Crystal & Space group & Method & Result \\
\hline
ScZr7Co16In8 & Fm-3m & r2SCAN & unit cell volume 1994 Å³; number of atoms in the cell 128 \\
ZnAl$_5$ & Cmmm & r2SCAN & unit cell volume 188.8 Å³; number of atoms in the cell 12; volume per atom 15.73 Å³ \\